titanium ditelluride in R3m by rev-vdW-DF2 -> conventional cell volume (hexagonal axes, 9 atoms) 243.3 Å³
spinel magnesium chromite by revPBE+D3 -> conventional cell volume (Z = 8) 580.2 Å³